Simulation summary

formula, symmetry, functional, calculated energy gap E_g in the insulating spin channel [eV]
Pu2CaK3O6, "C2/m, #12", r2SCAN+U, 4.89